Simulation summary

Calculations on Fe4NiRh5 (P4/mmm) with DFT (r2SCAN) yield a density of electronic states at εF of 0.49 per eV per atom.